DFT results

## strontium hafnium oxide (SrHfO3) (P4/mbm, No. 127)
DFT-r2SCAN results
elastic shear modulus: 106 GPa
elastic modulus: 262 GPa
Poisson coefficient: 0.24
ρ_calc: 7.61 g/cm³
inverse volume compressibility: 163 GPa
universal anisotropic index: 0.14
expt.: SrHfO3 (orthorhombic perovskite, Pnma): shear modulus 87.9 GPa (ceramic, 298 K, 91% dense, ultrasonic pulse-echo), density 7.6 g/cm³; SrHfO3 (perovskite, Pnma): Young's modulus 220 GPa (polycrystal, 91% dense)

## double perovskite Sr2LaBiO6
DFT-r2SCAN results
6p orbital population per Bi atom (occupied states): 1.1
bismuth 6p band centre (filled states only, valence band top at zero): -3.35 eV
2p orbital population per O atom (occupied states): 5.0
oxygen 2p band centre (filled states only, valence band top at zero): -1.31 eV

## LiLaHf2N4 (Cmcm)
DFT-r2SCAN results
electric field gradient Vzz at Li: -0.037 ×10²¹ V/m²
asymmetry parameter of the electric field gradient at Li: 0.42
Li quadrupolar coupling magnitude: 0.036 MHz
max. NQR freq. (Li): 0.018 MHz
electric field gradient Vzz at La: -8.32 ×10²¹ V/m²
asymmetry parameter of the electric field gradient at La: 0.82

## rubidium magnesium tin chloride (Rb3Mg2SnCl9) (P-3m1, No. 164)
r2SCAN+rVV10 shifted to the HSE06 gap results
index of refraction at 589 nm for light polarized perpendicular to the c-axis: 1.82
real part of the refractive index for E ∥ c at 589 nm: 1.83

## TlTe2O6 (Fd-3m, No. 227)
DFT-r2SCAN results
electronic density of states N(EF) with SO coupling: 0.03 per eV per atom

## cesium sodium osmium oxide (CsNaOsO4) (I-4, No. 82), +2% uniaxial strain along [001]
DFT-HSE06 results
electron band mass: 4.57 m_0

## ordered Cd0.4Hg0.6Te (Imm2, No. 44)
DFT-PBEsol results
mean atomic volume: 34.4 A^3/atom

## SnTeSe4 (P2/m, No. 10), at 600 K
r2SCAN+rVV10 results
median velocity of phonons carrying heat along the best-conducting direction: 1.7 km s⁻¹
median lifetime of phonons carrying heat along the best-conducting direction: 6.0 ps